First-principles data

Li₈TeO₃ (Pm-3m); DFT-LDA (remark: doubtful: it includes the strain energy of another functional's geometry); mixing enthalpy with respect to Fm-3m Li₂O and Fm-3m Li₂Te: 301.2 meV/atom